DFT-r2SCAN run on CV₂ (Pbcn) finished: first-shell V bond distance (max.) = 2.037 angstrom